Compound & Symmetry & Method & Volume of the unit cell (12 atoms) [Å³] \\
\hline
AlB$_{5}$N$_{6}$ & #156 & GFN1-xTB (tight binding) & 81.15 \\